Computed values

When monoclinic TlZrS₂Cl in P2₁/m is calculated with r2SCAN with spin–orbit coupling, the spin splitting ΔE_VB is 0.00 meV, the VB spin-splitting coefficient α is 0.00 eV Å, the conduction-band spin splitting Δ_c is 0.00 meV and the spin-splitting coefficient α_CB is 0.00 eV Å.